Calculations on SrIr2P2 (I4/mmm) with PET-MAD-S 1.6 (machine-learned potential) yield a cell volume of 190.7 Å³ and a number of atoms in the cell of 10.
With PBE+U, we obtain for trigonal NiZnLiF$_6$ (No. 163) a cell volume (18 atoms) of 196.0 Å³.
With DFT (PBEsol), we obtain for monoclinic Cu$_3$PtFe (No. 8) a cell volume (10 atoms) of 123.9 Å³.
With DFT (PBEsol), we obtain for tetragonal Ag$_2$RhMg$_3$ (No. 123) a cell volume (Z = 1) of 99.96 Å³.
With PBEsol+D3(BJ), we obtain for Ag2HgSiSeTe3 (Cm) a cell volume of 441.8 Å³, a number of formula units Z of 2 and a volume per atom of 27.61 Å³.
Calculations on orthorhombic TiLa$_2$O$_5$ with hybrid DFT (HSE06) yield a cell volume of 492.5 Å³, a number of atoms in the cell of 32 and a volume per atom of 15.39 Å³.
With rVV10, we obtain for trigonal PtSnS$_2$Se$_2$ (No. 164) a cell volume (6 atoms) of 136.6 Å³.
Calculations on trigonal Sn$_2$Cu$_2$ZrSc (No. 156) with DFT (r2SCAN) yield a cell volume (6 atoms) of 113.5 Å³.
Calculations on rhombohedral BiOsBa$_2$O$_6$ (No. 148) with HISS (remark: not the ground state) yield a cell volume (hexagonal axes) of 452.8 Å³ and a number of atoms in the cell of 30.
Calculations on Li4RhH4 (I4/m) with DFT (r2SCAN) yield a cell volume of 159.3 Å³, a number of formula units Z of 2 and a volume per atom of 8.850 Å³.
With DFT (PBEsol), we obtain for rhombohedral CuSiBiS (No. 160) a cell volume (hexagonal axes) of 270.5 Å³ and a number of formula units Z of 3.
Calculations on Al3O (P6322) with DFT (r2SCAN) yield a cell volume (8 atoms) of 105.4 Å³.
Calculations on tetragonal Ni$_2$CeP$_2$ (No. 139) with TM yield a cell volume (10 atoms) of 141.0 Å³.
Calculations on monoclinic TaSc$_2$BC (No. 5) with DFT (r2SCAN) yield a cell volume (20 atoms) of 308.8 Å³.
Calculations on CuScTe2 (I-42d) with PET-MAD-S 1.6 (machine-learned potential) yield a cell volume (16 atoms) of 485.4 Å³ and a volume per atom of 30.34 Å³.
Calculations on monoclinic CoCsPO$_4$ with r2SCAN+U yield a cell volume (Z = 8) of 942.5 Å³.
With DFT (r2SCAN), we obtain for orthorhombic Zr$_3$GeC (No. 63) a cell volume of 350.4 Å³ and a number of atoms in the cell of 20.
Calculations on trigonal Ge$_3$TeSe$_2$ (No. 156) with r2SCAN+rVV10 yield a cell volume (Z = 1) of 145.4 Å³.
Calculations on tetragonal Hf$_3$Se$_2$ (No. 139) with DFT-LDA yield a cell volume of 200.0 Å³ and a number of formula units Z of 2.
Calculations on orthorhombic MgCaSe$_2$ (No. 63) with revTPSS yield a cell volume of 408.9 Å³, a number of formula units Z of 4 and a volume per atom of 25.56 Å³.
With DFT (PBE), we obtain for WRe (Pm-3m) a cell volume of 31.36 Å³ and a number of atoms in the cell of 2.
Calculations on orthorhombic Ga$_3$ZnMn$_4$Ge$_4$ (No. 38) with DFT (PBEsol) yield a cell volume of 344.8 Å³ and a number of formula units Z of 2.
With r2SCAN+rVV10, we obtain for tetragonal CrW$_3$V$_4$ (No. 123) a cell volume (Z = 1) of 110.4 Å³.
With PET-MAD-S 1.6 (machine-learned potential), we obtain for AuAs (I4/mmm) a cell volume (Z = 4) of 160.5 Å³.